Crystal & Space group & Case & Method & Remark & Result & experiment \\
\hline
CoCuP & F-43m & - & PET-OMat-S (machine-learned potential) & - & shear modulus (Hill average) 47.33 GPa; Young's modulus (Hill average) 129.4 GPa; elastic constant C11 210.0 GPa; elastic constant C12 137.9 GPa; elastic constant C44 56.79 GPa; Poisson's ratio (Hill average) 0.367 & - \\
Sr2In3Ga5 & P-4m2 & - & r2SCAN meta-GGA & - & absorption of a small sphere in water (400 to 700 nm) 11 μm²/μm³; absorption of a small sphere in water (700 to 1350 nm) 4.2 μm²/μm³ & - \\
1T-SnSe2 & - & p-type carriers & r2SCAN + spin-orbit coupling & The undoped crystal's own electrons and holes change the coefficient by 10 μV/K or more up to 10¹⁸ per cm³ at 600 K and up to 10¹⁹ at 900 K, and the second set's often at heavier doping and lower temperature too. Those values, of which some even have their sign reversed, hang on the gap, and on giving electrons and holes the same relaxation time. r2SCAN usually makes a gap too narrow. HSE06 gives these bands a gap of 1.21 eV & highest power factor over relaxation time (300 K) 23 ×10¹⁰ W/(m K² s); highest power factor over relaxation time (600 K) 51 ×10¹⁰ W/(m K² s); highest power factor over relaxation time (900 K) 87 ×10¹⁰ W/(m K² s) & - \\
C14 HfMn2 & - & - & r2SCAN meta-GGA & - & lattice constant a 5.154 Å; lattice constant c 8.262 Å & a = 4.995, c = 8.213 Å (MgZn2 type, X-ray powder diffraction) \\
tetragonal FePt6Zn & No. 123 & - & r2SCAN + spin-orbit coupling & - & magnetic anisotropy constant 1.29 MJ/m³; magnetic anisotropy energy 0.94 meV per magnetic atom; magnetic anisotropy field 6.9 T; magnetic hardness parameter 2.70; bound on the energy product 44 kJ/m³; spin magnetisation 0.47 T & - \\
cubic In4BiAs3 & No. 215 & - & r2SCAN+rVV10 & - & shear modulus 24 GPa; Young's modulus 62 GPa & - \\
monoclinic NdCuS2 & No. 14 & substitutional phosphorus impurity at the sulfur site (P_S), site 4e at 0.41 0.12 0.72, in the growth that favours it most & r2SCAN with HSE06 band edges & - & formation energy with Fermi level in mid gap 1.05 eV & - \\
La2Pt8P & Amm2 & +2.4% uniaxial strain along [100] & r2SCAN meta-GGA & - & lattice constant a 4.383 Å; lattice constant b 17.45 Å; lattice constant c 5.408 Å; density 15.01 g/cm³; mean distance to the nearest neighbour 2.573 Å; shortest distance from P to its first shell of neighbours 2.223 Å & - \\